r²SCAN predicts that TlNa<sub>3</sub>K<sub>2</sub>O<sub>4</sub> (#58) has an electrons per atom (filled shells, O 2p) of 5.2 and a band centre from the valence band top (filled shells, O 2p) of -0.79 eV.
r²SCAN+U predicts that MoSnInO<sub>6</sub> (#102) has an electrons per atom (filled shells, Sn 5p) of 0.8, a band centre from the valence band top (filled shells, Sn 5p) of -4.50 eV, an electrons per atom (filled shells, Mo 4d) of 3.4, a band centre from the valence band top (filled shells, Mo 4d) of -3.93 eV, an electrons per atom (filled shells, O 2p) of 4.9 and a band centre from the valence band top (filled shells, O 2p) of -2.94 eV.
r²SCAN predicts that Np<sub>2</sub>UNa<sub>3</sub>S<sub>6</sub> (#12) has an electrons per atom (filled shells, U 6d) of 2.0, an electrons per atom (filled shells, U 5f) of 3.1, a band centre from the valence band top (filled shells, U 5f) of -0.46 eV, an electrons per atom (filled shells, Np 6d) of 1.9, an electrons per atom (filled shells, Np 5f) of 4.2 and a band centre from the valence band top (filled shells, Np 5f) of -0.97 eV.
r²SCAN predicts that Np<sub>2</sub>PbO<sub>8</sub> (#12) has an electrons per atom (filled shells, Np 5f) of 3.6, a band centre from the valence band top (filled shells, Np 5f) of -2.37 eV, an electrons per atom (filled shells, O 2p) of 4.4 and a band centre from the valence band top (filled shells, O 2p) of -2.65 eV.